First-principles data

compound & symmetry & system & functional & remark & result & experimental value \\
\hline
C10H10Br4N2Pt & C2/m & [001], [010] shear strain component = +4.5% & RS-DDH+SOC & - & calculated smallest valence-to-conduction band gap at the same k-point 2.376 eV & - \\
iron distannide (FeSn2) & C2/m & - & r2SCAN & - & E_f 0.20 eV per atom & - \\
spinel tricobalt tetraoxide & - & - & PBE0 & - & calculated minimum direct band gap 4.31 eV & - \\
IrSe2F & C2/m & - & r2SCAN & - & principal EFG component Vzz at the Se site 31.0 ×10²¹ V/m²; quadrupole asymmetry parameter for selenium 0.74; principal EFG component Vzz at the F site -12.2 ×10²¹ V/m²; quadrupole asymmetry parameter for fluorine 0.93 & - \\
LaPS & Pnma & - & r2SCAN & - & mean net atomic charge of La from Bader analysis 1.83 e; mean net atomic charge of P from Bader analysis -0.55 e; mean net atomic charge of S from Bader analysis -1.28 e & - \\
Cu2HgGeTeS3 & Cm & n-type carriers & r²SCAN + SOC & The undoped crystal's own electrons and holes change the coefficient by 10 μV/K or more up to 10¹⁹ per cm³ at 600 K and up to 10¹⁹ at 900 K, and the second set's often at heavier doping and lower temperature too. Those values hang on the gap, and on giving electrons and holes the same relaxation time. r2SCAN usually makes a gap too narrow. HSE06 gives these bands a gap of 0.80 eV & maximum PF/τ at room temperature with a Seebeck coefficient of at least 100 μV/K in magnitude 1.7 ×10¹⁰ W/(m K² s); maximum PF/τ at 600 K with a Seebeck coefficient of at least 100 μV/K in magnitude 8.3 ×10¹⁰ W/(m K² s); maximum PF/τ at 900 K with a Seebeck coefficient of at least 100 μV/K in magnitude 18 ×10¹⁰ W/(m K² s) & - \\
La2CoMnO6 & P21/c & - & r²SCAN+U & - & Curie temperature 268 K; T_ord (mean field) 380 K; TCW 379 K; bandwidth of spin-wave excitations 133 meV; spin wave stiffness parameter Dsw 161 meV Å²; exchange stiffness constant 3.3 pJ/m & Curie temperature 220 K (double perovskite) \\
dibarium titanate (Ba2TiO4) & I4/mmm & - & r2SCAN & - & bulk modulus K 114 GPa & - \\
orthorhombic calcium metagermanate perovskite(120) surface & - & O-terminated, with O and Ca2Ge2O2 beneath, from the bulk band edges & r2SCAN & - & VBM depth below vacuum 7.20 eV & - \\
MgHg4Te5 & I-4m2 & - & RPBE & +5.48 eV on another face & C adsorption energy (RPBE) 5.19 eV & - \\
K2BeCl4 & P21/m & - & r²SCAN+rVV10 & - & effective mass of holes in the b direction 0.67 m0; hole effective mass at 23° from [101] 36 m0; hole effective mass at 4° from [10−1] 43 m0 & - \\
Fr2CrCl5·4H2O & C2/c & - & r²SCAN+U & - & spontaneous magnetization 0.093 T & - \\
Ca6LaTe8 & Fm-3m & - & r²SCAN+rVV10 & - & bare Drude plasma energy 1.44 eV; lowest plasmon energy 14.05 eV; αs (opaque sample) 80 %; T_lum (film thickness 10 nm) 88 %; absorptive part ε2 of the interband dielectric function averaged from 800 to 2500 nm 3.2 & - \\
Ca2ZnSb2 & Cmc2_1 & - & r²SCAN+rVV10 & - & c-axis hole effective mass 0.19 m0; effective mass of holes in the b direction 0.67 m0; hole mass along the a-axis 0.81 m0 & - \\
Ba2CoCuN & P4/mmm & - & r2SCAN & - & modulus of rigidity 28.2 GPa; E 72.4 GPa; Poisson's ratio 0.28; density ρ 5.86 g/cc; bulk modulus −V(∂P/∂V) 53.4 GPa; universal anisotropy index A^U 2.4 & - \\
spinel cadmium manganite & - & - & r²SCAN+U & - & square root of the c-axis mean-square displacement (MSD) of Cd at 298 K 0.080 Å; u_rms,⊥c(Cd, 298 K) 0.088 Å; square root of the c-axis mean-square displacement (MSD) of Mn at 298 K 0.086 Å; u_rms,⊥c(Mn, 298 K) 0.069 Å; square root of the c-axis mean-square displacement (MSD) of O at 298 K 0.094 Å; u_rms,⊥c(O, 298 K) 0.078 Å & - \\
Al2CS & P-4m2 & Al vacancy & r²SCAN with HSE06 band edges & further charges may be stable & (+3/+2) thermodynamic transition level above the valence band edge 0.03 eV; (+3/+2) thermodynamic transition level below the conduction band edge 1.16 eV; (+2/+1) thermodynamic transition level above the valence band edge 0.34 eV; (+2/+1) thermodynamic transition level below the conduction band edge 0.84 eV; (+1/−1) thermodynamic transition level above the valence band edge 1.12 eV; (+1/−1) thermodynamic transition level below the conduction band edge 0.06 eV & - \\
C14H30N8O4Pt & P-1 & - & r²SCAN+rVV10 & - & calculated minimum direct band gap 2.69 eV; calculated Eg (with SOC) 2.56 eV & - \\
Cr3MnSe8 & R-3m & -1.5% biaxial strain in the (0001) plane & r²SCAN-L & - & magnetic moment 0.81 μB per atom & - \\
CoNi4Rh4 & I4/mmm & - & r2SCAN & - & modulus of rigidity 104 GPa; E 271 GPa; Poisson's ratio 0.30; density ρ 10.6 g/cc; bulk modulus −V(∂P/∂V) 223 GPa; universal anisotropy index A^U 1.2 & - \\
Cr4InGaN2 & P-6m2 & - & r2SCAN & - & N(EF) 0.25 per eV per atom & - \\
zinc-blende SiGe & F-43m & [001], [110] shear strain component = +3% & GFN1-xTB (tight binding) & - & strain energy 3.120 meV per atom; τ 1.458 GPa & - \\
Cu2HfTe3 & C2/m & - & r2SCAN & - & calculated energy band gap 0.21 eV & - \\
Y3Al4 & Immm & - & r2SCAN & - & wavelength of the dip in reflectivity 390 nm; dip reflectance 43 % & - \\